Simulation summary

[r²SCAN+rVV10] CsTl₂PBr₆ (R3m): ΔHf = -0.9 eV per atom
[PBEsol] Y₅Co₄Cu (P4/mmm): ΔHf = -0.1 eV per atom